Simulation summary

Within r²SCAN with HSE06 band edges, a-Al2O3 with an In3Ti metal gate (remark: a learned potential made the glass; doubtful) is found to have a hole barrier of 4.288 eV. Au3LaCa2 (Cmmm) was studied in r²SCAN, where its daylight through a 10 nm film equals 55 %, its width of hyperbolic range equals 0.00 eV and its mean interband ε2 from 800 to 2500 nm equals 26. Within r²SCAN+rVV10, Sc5Sb4Te (Immm) is found to have a states at Fermi level with spin-orbit coupling of 0.26 per eV per atom. Within r²SCAN, Au2Hf (I4/mmm) is found to have a net spin moment (with spin-orbit coupling) of 0.11 μB per formula unit. Nb2MoIr (Fm-3m) was studied in HSE, where its formation energy equals -0.40 eV/atom. AgLa3 (Imm2) was studied in r²SCAN, where its width of hyperbolic range equals 0.00 eV and its mean interband ε2 from 800 to 2500 nm equals 64. RhSbSe (P213) was studied in r²SCAN + SOC (remark: The undoped crystal's own electrons and holes change the coefficient by 10 μV/K or more up to 10¹⁹ per cm³ at 900 K, and the second set's often at heavier doping and lower temperature too. Those values hang on the gap, and on giving electrons and holes the same relaxation time. r2SCAN usually makes a gap too narrow. HSE06 gives these bands a gap of 1.13 eV), where its undoped Seebeck coefficient (600 K) equals 427 μV/K and its undoped Seebeck coefficient (900 K) equals 224 μV/K. Within r²SCAN+rVV10 shifted to the HSE06 gap, Cs8Sb2Te (Immm) is found to have a refractive index at 589 nm (along a) of 3.00, a refractive index at 589 nm (along b) of 2.85 and a refractive index at 589 nm (along c) of 3.53. Zn2InAs2 (P-3m1) was studied in r²SCAN (remark: metallic, and in good metals electrons carry most of the heat), where its bulk over shear modulus equals 2.57, its longitudinal sound speed equals 3.80 km/s, its transverse sound speed equals 1.93 km/s, its mean sound speed equals 2.16 km/s, its Debye temperature equals 234 K and its minimum lattice thermal conductivity equals 0.56 W/(m K). Within r²SCAN + SOC, RbLiSnO2 (C2/m) is found to have a valence spin splitting of 0.00 meV, a valence spin splitting coefficient α of 0.00 eV Å, a conduction spin splitting of 0.00 meV and a conduction spin splitting coefficient α of 0.00 eV Å. SnAgMg4 (C2/c) was studied in r²SCAN, where its states at the Fermi level per eV per atom of its element (Ag 4d) equals 0.025, its states at the Fermi level per eV per atom of its element (Sn 5s) equals 0.045 and its states at the Fermi level per eV per atom of its element (Sn 5p) equals 0.48. Within r²SCAN, Hf8ZnCd3Ca4O24(001) (P-1) is found to have a surface energy of 0.51 J/m2. Within r²SCAN, Ta3Nb3Pd2 (C2/m) is found to have a states at the Fermi level of 0.86 per eV per atom. LiBaLaS3 (Pnma) was studied in r²SCAN, where its mean Bader charge (Li) equals 0.87 e, its mean Bader charge (Ba) equals 1.47 e, its mean Bader charge (La) equals 1.94 e and its mean Bader charge (S) equals -1.43 e. B3N2P (Imm2) (+3.6% biaxial strain in the (100) plane, other dimensions held) was studied in AM05, where its energy relative to the unstrained cell equals 43.12 meV/atom and its mean in-plane stress, positive in tension equals 23.60 GPa. NiSbAs (Pmn21) was studied in r²SCAN+rVV10, where its bulk modulus equals 113 GPa. Within HSE, PbPt2O4 (P-1) is found to have a calculated band gap with spin-orbit coupling of 0.00 eV. SrKF4 (I41/amd) was studied in r²SCAN, where its states at the Fermi level equals 0.22 per eV per atom. Hf5Sb9 (P4/n) was studied in r²SCAN, where its elastic constant (C11) equals 167 GPa, its elastic constant (C12) equals 39.4 GPa, its elastic constant (C13) equals 57.4 GPa, its elastic constant (C33) equals 195 GPa, its elastic constant (C44) equals 41.9 GPa and its elastic constant (C66) equals 51.1 GPa. Al2CuCo3 (P4mm) (+1.5% (001) biaxial strain) was studied in PBEsol+DMFT, where its calculated band gap equals 0.00 eV. Within r²SCAN, GaAl3N4 (P-43m) is found to have a field gradient Vzz (Ga) of 0.00 ×10²¹ V/m², a field gradient Vzz (Al) of -0.42 ×10²¹ V/m², a field gradient's asymmetry (Al) of 0.00, a quadrupole coupling size (Al) of 1.48 MHz, a highest NQR line (Al) of 0.445 MHz and a field gradient Vzz (N) of 1.81 ×10²¹ V/m². Cu2Ni2IrCo (C2/m) (in the unit cell of CoIrPt2Cu2) was studied in PBEsol+DMFT, where its calculated band gap equals 0.00 eV. An antimony interstitial in gallium antimonide (GaSb) was studied in r²SCAN+rVV10 with HSE06 band edges, where its unpaired electrons (charge +1) equals 0.00, its unpaired electrons (charge 0) equals 1 and its unpaired electrons (charge -1) equals 0.00. Within r²SCAN+rVV10, C8H15B9O2Ru (P21) is found to have an energy above hull of 295 meV/atom, a cohesive energy of 4.89 eV/atom and a density of 1.76 g/cm³. Within HSE, YLaRbKTe3S (Pm) is found to have a hole mass (harmonic mean over directions) of 0.465 m_e, a shear modulus (Hill average) of 16.81 GPa, a Young's modulus (Hill average) of 42.17 GPa, a highest zone-centre vibration of the computed cell of 209.7 cm⁻¹, an energy of mixing from KRbLaYTe4 and KRbLaYS4 in the P2/m structure of 11.85 meV/atom and a Poisson's ratio (Hill average) of 0.254. Ni3Se4O10Cl2 (C2/m) (at 300 K) was studied in r²SCAN+U, where its lattice thermal conductivity equals 1.3 W/(m K), its isotopically pure lattice thermal conductivity equals 1.3 W/(m K), its lattice thermal conductivity in 100 nm grains equals 1.1 W/(m K), its lattice thermal diffusivity equals 0.59 mm²/s and its isochoric heat capacity equals 2.24 MJ/(m³ K). Within HSE, RuNb2Ta2 (I4/mmm) (remark: doubtful: it includes the strain energy of another functional's geometry) is found to have a formation energy of -0.33 eV/atom. TiRh3 (Pm-3m) was studied in MS-PBEl, where its density of states within about 0.2 eV of the Fermi level equals 0.821 states/eV per atom and its mean Fermi velocity equals 4.264 10⁵ m/s. Within r²SCAN+DMFT at 600 K with a fixed double counting, Co2CaB2 (I4/mmm) (double counting: fixed, bands: r2scan, kelvin: 600) is found to have a magnetic ions' share of the states at the poorer edge of the gap by DMFT, taken as 0 if there is no gap or a wide band sets it of 0.00 %. ScIr3B2 (P6/mmm) was studied in r²SCAN, where its mean field temperature equals 292 K, its Curie Weiss temperature equals 287 K and its magnon bandwidth equals 886 meV. Within r²SCAN + SOC, hole carriers in zircon lutetium orthovanadate (remark: The holes are so heavy that they may hop rather than move in bands, which the calculation assumes) is found to have a Seebeck coefficient at 300 K (doping 1e+18 per cm³) of 798 μV/K, a Seebeck coefficient at 300 K (doping 1e+19 per cm³) of 600 μV/K, a Seebeck coefficient at 300 K (doping 1e+20 per cm³) of 402 μV/K and a Seebeck coefficient at 300 K (doping 1e+21 per cm³) of 214 μV/K. Within r²SCAN with HSE06 band edges, N on S's site in KNaS (Pnma) is found to have a transition level above valence band (+2/+1) of 0.89 eV, a transition level below conduction band (+2/+1) of 2.73 eV, a transition level above valence band (+1/0) of 1.16 eV, a transition level below conduction band (+1/0) of 2.46 eV, a transition level above valence band (0/-1) of 2.86 eV and a transition level below conduction band (0/-1) of 0.76 eV.